Calculated properties

r²SCAN+rVV10 run on Ta2S (P4/nmm) finished: reflectivity for light of wavelength 450 nm = 45 %, reflectivity for light of wavelength 550 nm = 50 %, reflectivity for light of wavelength 633 nm = 57 %, reflectivity for light of wavelength 650 nm = 58 %
r2SCAN meta-GGA run on ReTcO₆ (Fm3̄m) finished: reflectivity for light of wavelength 450 nm = 33 %, reflectivity for light of wavelength 550 nm = 12 %, reflectivity for light of wavelength 633 nm = 9 %, reflectivity for light of wavelength 650 nm = 31 %
r2SCAN meta-GGA run on YAgZnGa₂ (I4̄m2) finished: reflectivity for light of wavelength 450 nm = 46 %, reflectivity for light of wavelength 550 nm = 49 %, reflectivity for light of wavelength 633 nm = 52 %, reflectivity for light of wavelength 650 nm = 53 %
r²SCAN+U run on Ca₂Fe₂O₇ (Fd3̄m) finished: reflectivity for light of wavelength 450 nm = 42 %, reflectivity for light of wavelength 550 nm = 38 %, reflectivity for light of wavelength 633 nm = 40 %, reflectivity for light of wavelength 650 nm = 39 %
r2SCAN meta-GGA run on VNiAl (Cmcm) finished: reflectivity for light of wavelength 450 nm = 49 %, reflectivity for light of wavelength 550 nm = 54 %, reflectivity for light of wavelength 633 nm = 54 %, reflectivity for light of wavelength 650 nm = 54 %
r2SCAN meta-GGA run on Nb₁₅Ru (Pm3̄m) finished: reflectivity for light of wavelength 450 nm = 59 %, reflectivity for light of wavelength 550 nm = 61 %, reflectivity for light of wavelength 633 nm = 61 %, reflectivity for light of wavelength 650 nm = 60 %
r2SCAN meta-GGA run on Zr₆MoRh₅ (Cmmm) finished: reflectivity for light of wavelength 450 nm = 46 %, reflectivity for light of wavelength 550 nm = 52 %, reflectivity for light of wavelength 633 nm = 55 %, reflectivity for light of wavelength 650 nm = 55 %
r2SCAN meta-GGA run on CaPt₆Ga₁₂ (R3̄m) finished: reflectivity for light of wavelength 450 nm = 59 %, reflectivity for light of wavelength 550 nm = 58 %, reflectivity for light of wavelength 633 nm = 59 %, reflectivity for light of wavelength 650 nm = 59 %